Formula, Space group, System, Method, Result
W2MoTe2Se4, P3m1, -, r2SCAN+rVV10, DOS effective mass m_d* of the conduction band 1.6 m0; CB effective density of states at 300 K 4.9e+19 per cm³; energy offset of the second conduction band from the first 0.25 eV; hole eff. mass 0.88 m0; hole density-of-states effective mass 1.7 m0; hole effective density of states (Nv) at 300 K 5.5e+19 per cm³
corundum-type Mg4Ta2O9, P-3c1, at 600 K, r2SCAN, lattice thermal conductivity κ_L in the a direction 3.8 W m⁻¹ K⁻¹; b-axis lattice thermal conductivity 3.8 W m⁻¹ K⁻¹; c-axis phonon thermal conductivity k_ph 4.0 W m⁻¹ K⁻¹